Simulation summary

Sr3Ni4Ga4 (space group I-43m) was studied in DFT-PBE, where its unit-cell volume equals 436.9 Å³, its number of atoms in the cell equals 22 and its volume per atom equals 19.86 Å³. Within r2SCAN+rVV10, (C<sub>2</sub>H<sub>8</sub>N)<sub>2</sub>(Br<sub>2</sub>)Br<sub>2</sub> (space group P-1) is found to have a cell volume V (26 atoms) of 301.6 Å³ and a volume per atom of 11.60 Å³. Within r2SCAN+rVV10, nasonite (Ca<sub>4</sub>Pb<sub>6</sub>Si<sub>6</sub>O<sub>21</sub>Cl<sub>2</sub>) is found to have a unit-cell volume of 1158 Å³ and a number of atoms in the cell of 78. Pb<sub>2</sub>FeNbO<sub>6</sub> (space group P4/mmm) was studied in MACE-MPA-0 (machine-learned potential), where its unit-cell volume equals 133.7 Å³ and its number of atoms in the cell equals 10. Cu<sub>3</sub>TiTe<sub>3</sub>I (space group R3m) was studied in r2SCAN+rVV10, where its volume of the unit cell (hexagonal axes) equals 626.9 Å³, its number of atoms in the cell equals 24 and its volume per atom equals 26.12 Å³. Within PET-MAD-S 1.6 (machine-learned potential), Fr2Ga2P2O (space group C2/m) is found to have a volume of the unit cell (14 atoms) of 368.4 Å³. Within MACE-MPA-0 (machine-learned potential), TiPt5P (space group P4/mmm) is found to have a unit cell volume (7 atoms) of 108.0 Å³. Within SCAN+rVV10, BiSbSTe2 (space group P2/m) is found to have a unit cell volume of 307.5 Å³ and a number of atoms in the cell of 10. Within DFT (LDA), Ca2ZnSi2O7 (space group P-421m) is found to have a volume of the conventional unit cell (Z = 2) of 290.9 Å³. TaCrAlC (space group P-6m2) was studied in r2SCAN+rVV10, where its unit cell volume equals 104.1 Å³ and its number of atoms in the cell equals 8. Within DFT-r2SCAN, the yttrium manganese carbide YMn4C3 (space group Pm) is found to have a unit cell volume of 383.7 Å³ and a number of formula units Z of 4. Within PET-MAD-S 1.6 (machine-learned potential), Hg<sub>3</sub>STe<sub>2</sub> (space group Cc) is found to have a volume of the unit cell of 770.0 Å³, a number of formula units Z of 4 and a volume per atom of 32.09 Å³. Within DFT-r2SCAN, SbAl2NAs2 (space group Imm2) is found to have a unit cell volume (12 atoms) of 244.8 Å³ and a volume per atom of 20.40 Å³. MgAlCrO4 (space group Imma) was studied in r2SCAN+U, where its conventional cell volume equals 272.2 Å³ and its number of atoms in the cell equals 28. Ca<sub>4</sub>SnGeSe<sub>6</sub> (space group C2/m) was studied in DFT-PBEsol, where its conventional cell volume equals 601.5 Å³ and its number of formula units Z equals 2. CdPtF<sub>6</sub> (space group P-31c) was studied in DFT-PBEsol, where its unit-cell volume (16 atoms) equals 221.8 Å³ and its volume per atom equals 13.86 Å³. Within DFT-PBEsol, InAgO (space group Cmme) is found to have a volume of the conventional unit cell (Z = 4) of 219.9 Å³ and a volume per atom of 18.32 Å³. Within DFT-r2SCAN, Y2Ni9Al (space group Cmmm) is found to have a unit cell volume of 324.2 Å³ and a number of formula units Z of 2. Within DFT-r2SCAN, YPd (space group Cmcm) is found to have a volume of the conventional unit cell (Z = 4) of 179.0 Å³. Within r2SCAN+rVV10, the sodium erbium thulium selenide Na4Er3TmSe8 (space group R-3m) is found to have a unit cell volume (hexagonal axes, 48 atoms) of 1176 Å³ and a volume per atom of 24.51 Å³. Within DFT-r2SCAN, MgZn<sub>4</sub>Se<sub>5</sub> (space group I-4) is found to have a cell volume of 468.4 Å³ and a number of formula units Z of 2. CaLa<sub>2</sub>PtN (space group P4/mmm) was studied in PET-MAD-S 1.6 (machine-learned potential), where its conventional cell volume (5 atoms) equals 116.0 Å³. Within PET-MAD-S 1.6 (machine-learned potential), LaYO<sub>3</sub> (space group P-6m2) is found to have a unit cell volume (Z = 1) of 103.0 Å³. Within DFT-r2SCAN, Cu2Al3 (space group C2/m) is found to have a volume of the unit cell (10 atoms) of 137.8 Å³.